Crystal; Symmetry; Case; Method; Best focus (BF) difference between two pitches on the photomask [nm]; Dense L/S contrast of the mask [%]
hexagonal intermetallic BaHgSn; P63/mmc; gap: HSE06; Meep, on r2SCAN+rVV10; 14.9; 93.7